First-principles data

formula & symmetry & method & result \\
\hline
Y$_3$GeO$_7$ & C222$_1$, no. 20 & r2SCAN & elastic constant C$_{11}$ 246 GPa; elastic constant C$_{12}$ 87.1 GPa; elastic constant C$_{13}$ 120 GPa; elastic constant C$_{22}$ 258 GPa; elastic constant C$_{23}$ 127 GPa; elastic constant C$_{33}$ 283 GPa \\
EuNi$_5$In & R$\bar{3}$m, no. 166 & r2SCAN & elastic constant C$_{11}$ 199 GPa; elastic constant C$_{12}$ 108 GPa; elastic constant C$_{13}$ 75.6 GPa; elastic constant C$_{33}$ 232 GPa; elastic constant C$_{44}$ 51.0 GPa; elastic constant C$_{14}$ -3.0 GPa \\